Simulation summary

Within PET-OMat-S+D3(BJ) (machine-learned potential), In3Al2As3Bi2 (R3m, rhombohedral) is found to have a cell volume V (hexagonal axes) of 895.3 Å³, a number of atoms in the cell of 30 and a volume per atom of 29.84 Å³.
Within PBEsol+D3(BJ), zinc-blende silver(I) bromide is found to have a cell volume V (8 atoms) of 223.4 Å³.
Ni6AgCu (P-1, triclinic) was studied in r2SCAN, where its cell volume V equals 91.54 Å³ and its number of atoms in the cell equals 8.
Within MS0, Hf4C3N (P4/mmm, tetragonal) is found to have a cell volume V of 96.82 Å³, a number of atoms in the cell of 8 and a volume per atom of 12.10 Å³.